DFT results

HfZrIr (Fmmm, no. 69) / r²SCAN+rVV10 / net magnetisation per formula unit 0.00 μB
SrCd₂P₂ (P3̄m1, no. 164) / DFT-PBE / net magnetisation per formula unit 0.00 μB